DFT results

According to PBEsol, VFe$_{2}$Cu (I$\bar{4}$m2) (remark: doubtful) has a frequency of the lowest Γ-point optical mode (negative values denote imaginary frequencies) of 193.7 cm^-1.

According to PET-MAD-S 1.6 (machine-learned potential), Ca$_{3}$GeN$_{3}$ (R$\bar{3}$) has a frequency of the lowest Γ-point optical mode (negative values denote imaginary frequencies) of 147.3 cm^-1, a directionally averaged lattice thermal conductivity κ$_{L}$ at 300 K of 6.745 W m⁻¹ K⁻¹, a κ$_{lat}$ ⊥ c at 300 K of 6.980 W m⁻¹ K⁻¹, a c-axis lattice thermal conductivity at 300 K of 6.274 W m⁻¹ K⁻¹ and a directionally averaged lattice thermal conductivity at 300 K without isotope scattering of 6.816 W m⁻¹ K⁻¹.

According to LDA, dinickel germanide (P6$_{3}$/mmc) (-1% biaxial strain in the (0001) plane) has a frequency of the lowest Γ-point optical mode (negative values denote imaginary frequencies) of 102.5 cm^-1.

According to PET-OMat-S (machine-learned potential), MgMnCo2 (P4/mmm) (-2.25% biaxial strain in the (001) plane, other dimensions held) has a frequency of the lowest Γ-point optical mode (negative values denote imaginary frequencies) of 201.7 cm^-1.

According to HSE06, K$_{4}$ZnSb$_{2}$ (R$\bar{3}$m) (+1% biaxial strain in the (10-10) plane) has a frequency of the lowest Γ-point optical mode (negative values denote imaginary frequencies) of 26.41 cm^-1.

According to r2SCAN, bismuth chromite (R$\bar{3}$c) (remark: not the ground state) has a frequency of the lowest Γ-point optical mode (negative values denote imaginary frequencies) of -136.0 cm^-1.

According to SOGGA, NiAs-type IrSn (+1.5% biaxial strain in the (11-20) plane) has a frequency of the lowest Γ-point optical mode (negative values denote imaginary frequencies) of 106.1 cm^-1.

According to PET-OMAD-S (machine-learned potential), TaZrSi (Fmmm) has a frequency of the lowest Γ-point optical mode (negative values denote imaginary frequencies) of 104.6 cm^-1.

According to PET-OMat-S (machine-learned potential), YAu$_{2}$In$_{2}$ (I4/mmm) has a frequency of the lowest Γ-point optical mode (negative values denote imaginary frequencies) of 32.92 cm^-1.

According to r2SCAN, AlBAsSb (Pmm2) (-1% biaxial strain in the (001) plane) has a frequency of the lowest Γ-point optical mode (negative values denote imaginary frequencies) of 85.69 cm^-1, a directionally averaged lattice thermal conductivity κ$_{L}$ at 300 K of 53.84 W m⁻¹ K⁻¹ and a directionally averaged lattice thermal conductivity at 300 K without isotope scattering of 55.91 W m⁻¹ K⁻¹.

According to SevenNet-0 (machine-learned potential), Hf$_{2}$Zr$_{2}$O (P4/mmm) has a frequency of the lowest Γ-point optical mode (negative values denote imaginary frequencies) of -51.49 cm^-1.

According to r2SCAN, Sr$_{3}$CuAg$_{2}$As$_{3}$ (R32) (at 6 GPa) has a frequency of the lowest Γ-point optical mode (negative values denote imaginary frequencies) of 71.37 cm^-1.

According to PBEsol, AlSe (Pnnm) has a frequency of the lowest Γ-point optical mode (negative values denote imaginary frequencies) of 51.83 cm^-1, a mean high-frequency relative permittivity of 7.006 and a zero-frequency electronic refractive index (directional average) of 2.647.

At the PBEsol level, CuSi (Immm) (at 10 GPa) shows a frequency of the lowest Γ-point optical mode (negative values denote imaginary frequencies) of 100.9 cm^-1.

At the PBEsol level, BaGa2Ge2 (I4/mmm) shows a frequency of the lowest Γ-point optical mode (negative values denote imaginary frequencies) of 73.24 cm^-1, a basal-plane ρ$_{e}$-ph at 300 K of 37.15 μΩ·cm, a phonon-limited resistivity along the c axis at 300 K of 70.29 μΩ·cm, an EPC constant λ of 1.260 and a mean free path of electrons at 300 K of 3.853 nm.

At the HSE06 level, fergusonite yttrium tantalate (C2/c) (at 4.5 GPa) shows a frequency of the lowest Γ-point optical mode (negative values denote imaginary frequencies) of 122.7 cm^-1.